compound, space group, method, single-crystal elastic constant C44 [GPa], Poisson's ratio from the Hill-averaged bulk and shear moduli, "speed of sound (longitudinal, polycrystalline) [km s⁻¹]", transverse wave speed cT in a polycrystalline solid [km s⁻¹], θD from the mean sound velocity [K]
Ga2TeSe, P4mm, MACE-MPA-0 (machine-learned potential), 12.44, 0.291, 3.321, 1.802, 205.2